rhombohedral Sr$_{2}$AsH (R-3m) / r²SCAN / net moment per formula unit 0.00 μB
cubic CdTi$_{8}$Sn$_{7}$F$_{48}$ (Fm-3m) / PBE0 / net moment per formula unit 0.00 μB
cubic ScAgSn (F-43m) / r²SCAN / net moment per formula unit 0.00 μB
trigonal Mg$_{2}$SnAs$_{2}$ (P-3m1) / r²SCAN+rVV10 / net moment per formula unit 0.00 μB